r2SCAN+U run on monoclinic CuMn2O5 (C2/c) finished: shear modulus = 99 GPa, Young's modulus = 253 GPa
r2SCAN meta-GGA run on orthorhombic Sc5ZrRh6 (Cmmm) finished: shear modulus = 46.0 GPa, Young's modulus = 126 GPa, Poisson ratio = 0.36, density = 7.69 g/cm³, hydrostatic bulk modulus = 153 GPa, universal anisotropy index = 0.34
r2SCAN meta-GGA run on orthorhombic Ca2AuZn (Amm2) finished: shear modulus = 17.1 GPa, Young's modulus = 45.2 GPa, Poisson ratio = 0.33, density = 5.54 g/cm³, hydrostatic bulk modulus = 42.6 GPa, universal anisotropy index = 0.32
r2SCAN meta-GGA run on rhombohedral Ti4MoC5 (R-3m) finished: shear modulus = 207 GPa, Young's modulus = 499 GPa
r2SCAN+rVV10 run on CsNdTe2 (R-3m) finished: shear modulus = 17.0 GPa, Young's modulus = 42.7 GPa, Poisson ratio = 0.26, density = 5.38 g/cm³, hydrostatic bulk modulus = 29.4 GPa, universal anisotropy index = 1.2
r2SCAN+U run on monoclinic Fe4(PO4)3 (Cc) finished: shear modulus = 45 GPa, Young's modulus = 121 GPa
r2SCAN meta-GGA run on LiTi3N4 (Pm-3m) finished: shear modulus = 215 GPa, Young's modulus = 511 GPa
r2SCAN meta-GGA run on Mn3FeSi4 (R3) finished: shear modulus = 113 GPa, Young's modulus = 282 GPa, Poisson ratio = 0.25, density = 5.96 g/cm³, hydrostatic bulk modulus = 191 GPa, universal anisotropy index = 0.10
r2SCAN meta-GGA run on Zr3InC2 (P63/mmc) finished: shear modulus = 104 GPa, Young's modulus = 252 GPa
r2SCAN meta-GGA run on Sr2IrZn2 (C2/m) finished: shear modulus = 19.9 GPa, Young's modulus = 51.6 GPa, Poisson ratio = 0.30, density = 6.49 g/cm³, hydrostatic bulk modulus = 41.8 GPa, universal anisotropy index = 0.31
r2SCAN meta-GGA run on orthorhombic LiIrB (Fddd) finished: shear modulus = 74.8 GPa, Young's modulus = 196 GPa, Poisson ratio = 0.31, density = 9.49 g/cm³, hydrostatic bulk modulus = 173 GPa, universal anisotropy index = 0.55
r2SCAN meta-GGA run on orthorhombic LaNiCu2Zn (Imm2) finished: shear modulus = 23.4 GPa, Young's modulus = 64.8 GPa, Poisson ratio = 0.39, density = 7.66 g/cm³, hydrostatic bulk modulus = 92.9 GPa, universal anisotropy index = 1.5
r2SCAN+rVV10 run on monoclinic NiCuCd2Zn2 (C2/m) finished: shear modulus = 50 GPa, Young's modulus = 132 GPa
r2SCAN+rVV10 run on hexagonal CsMo3O9 (P6/mmm) finished: shear modulus = 111 GPa, Young's modulus = 278 GPa
r2SCAN meta-GGA run on orthorhombic Ni8Ge2Si (Immm) finished: shear modulus = 76.7 GPa, Young's modulus = 204 GPa, Poisson ratio = 0.33, density = 8.56 g/cm³, hydrostatic bulk modulus = 199 GPa, universal anisotropy index = 1.0
r2SCAN meta-GGA run on tetragonal CaNiAl5 (P4/mmm) finished: shear modulus = 66.8 GPa, Young's modulus = 158 GPa, Poisson ratio = 0.19, density = 3.21 g/cm³, hydrostatic bulk modulus = 84.0 GPa, universal anisotropy index = 0.04